Simulation summary

| Formula | Symmetry | Method | Result |
|---|---|---|---|
| C16H8N2 | P-1 | r²SCAN+D3(BJ) | unit cell volume (26 atoms) 262.5 Å³ |
| In₂SeS | P-6m2, hexagonal | SevenNet-l3i5+D3(BJ) (machine-learned potential) | unit cell volume (8 atoms) 224.7 Å³; volume per atom 28.09 Å³ |
| Ta₃NbSi₄ | Pmm2, orthorhombic | PET-OMAD-S (machine-learned potential) | unit cell volume 125.1 Å³; number of formula units Z 1; volume per atom 15.63 Å³ |
| brownmillerite-type Co₂La₂O₅ | - | r²SCAN+U | unit cell volume (36 atoms) 498.2 Å³ |
| BaSnN2 | R-3m | r²SCAN | unit cell volume (hexagonal axes) 191.0 Å³; number of atoms in the cell 12; volume per atom 15.92 Å³ |
| Na2LiAlP2 | Cmce | r²SCAN | unit cell volume (48 atoms) 903.4 Å³ |
| Ta11Cr | Cmmm | PET-OMat-S (machine-learned potential) | unit cell volume 426.1 Å³; number of atoms in the cell 24 |
| Ag4CuBr5 | R3m | r²SCAN | unit cell volume (hexagonal axes, 30 atoms) 853.5 Å³ |